Calculations on Ba3Mn2RuO9 [No. 166] with DFT-r2SCAN yield an atomic volume of 13.3 A^3/atom.

Calculations on the (010) surface of MgHg2S3 [Imm2] (ending in HgS over MgS, from the bulk band edges) with DFT-HSE06 yield a surface electron affinity of 5.16 eV.